Simulation summary

With DFT (r2SCAN), we obtain for Al15ZrTb4 (space group R-3m, No. 166) a rigidity modulus of 67.5 GPa, an elastic modulus of 161 GPa, a Poisson ratio of 0.19, a crystal density of 5.02 g/cm3, a K of 86.2 GPa and a universal anisotropy index (5G_V/G_R + K_V/K_R − 6) of 0.09.
Calculations on V2Ni4Cu3 (space group C2/m) with DFT (r2SCAN) yield a rigidity modulus of 80 GPa and an elastic modulus of 211 GPa.
With DFT (PBEsol), we obtain for Sc3Co2 (space group C2/m) a rigidity modulus of 25 GPa and an elastic modulus of 70 GPa.
Calculations on Zn3Li4S5 (space group P-4m2, No. 115) with DFT (r2SCAN) yield a rigidity modulus of 36 GPa and an elastic modulus of 90 GPa.
With DFT (r2SCAN), we obtain for TiZr2Mg (space group P4/mmm, No. 123) a rigidity modulus of 39.9 GPa, an elastic modulus of 102 GPa, a Poisson ratio of 0.28, a crystal density of 4.88 g/cm3, a K of 75.4 GPa and a universal anisotropy index (5G_V/G_R + K_V/K_R − 6) of 0.80.
With r²SCAN+U, we obtain for Li3FeO4 (space group P2/c) a rigidity modulus of 76.6 GPa, an elastic modulus of 184 GPa, a Poisson ratio of 0.20, a crystal density of 3.57 g/cm3, a K of 102 GPa and a universal anisotropy index (5G_V/G_R + K_V/K_R − 6) of 0.43.
With DFT (r2SCAN), we obtain for Sn2GaTi5 (space group I4/mcm, No. 140) a rigidity modulus of 60.7 GPa, an elastic modulus of 155 GPa, a Poisson ratio of 0.27, a crystal density of 6.34 g/cm3, a K of 114 GPa and a universal anisotropy index (5G_V/G_R + K_V/K_R − 6) of 0.37.
Calculations on Hg2MgTe3 (space group Cc, No. 9) with r²SCAN+rVV10 yield a rigidity modulus of 13 GPa and an elastic modulus of 35 GPa.